[r2SCAN+rVV10] t-HfO₂, neutral Hf interstitial, 24-site supercell, μ_Hf at the Hf-rich limit (remark: doubtful: it includes the strain energy of another functional's geometry): defect formation energy = 4.7 eV
[rev-vdW-DF2] RaCdTlH (P4/nmm): magnetic moment per atom = 0.0 μ_B/atom
[PBEsol] rock-salt CdS (Fm-3m): formation enthalpy = -0.5 eV atom⁻¹ [lab value: CdS (P63mc): formation enthalpy = -144 kJ/mol (298 K)]
[HSE06] CsBrF₂ (P4/mmm, tetragonal) (remark: without LO-TO splitting): highest phonon wavenumber at q = 0 (without LO–TO splitting) = 487 cm^-1
[HSE06] Rb₂(N₃)Br (P4/mbm, tetragonal): calculated minimum direct band gap = 5.23 eV
[r²SCAN] AuIn (P6₃/mmc, hexagonal): mean atomic volume = 22 Å³/atom
[r2SCAN+rVV10] Ca₅Pt₃Au₂As₅ (P6̄m2, hexagonal): formation enthalpy = -1.0 eV atom⁻¹
[MACE-MPA-0 (machine-learned potential)] Co₂NiPdSi₃Ge (Pm, monoclinic), 1/1 superlattice: mean atomic volume = 13 Å³/atom
[r2SCAN+rVV10] Na2SiP2 (Ibam): density ρ = 2.11 g/cm³, ΔE vs. competing phases = -43 meV/atom, cohesive energy = 3.35 eV atom⁻¹
[r2SCAN+rVV10] GaSBr (P3m1, trigonal): mean atomic volume = 25 Å³/atom
[HSE06] Na₃ScI₂Br₄ (P2₁/c, monoclinic): calculated band gap E_g = 4.0 eV
[an optimally tuned hybrid with spin-orbit coupling] Cs2Rb2MoO5 (C2): calculated band gap E_g = 5.1 eV
[r2SCAN+D4] AlOCl (Pmmn, orthorhombic): low-frequency dielectric constant = 6
[PBE] WMoTe4 (Pmn21), sheet, 4 layers: density of states within about 0.2 eV of the Fermi energy = 0.255 states/eV per atom
[GFN1-xTB (tight binding)] cubic BN, under uniaxial strain of +3% in the [110] direction, other dimensions fixed: E(ε) − E(0) = 14.18 meV/atom, uniaxial normal stress (compression negative) = 24.91 GPa
[HSE06 with spin-orbit coupling] Al(SeH)Se (Pma2, orthorhombic): overall uniaxial spin fraction at the valence band maximum in HSE06 = 100 %, valley splitting energy at the top of the valence band with the HSE06 hybrid functional = 0.000 meV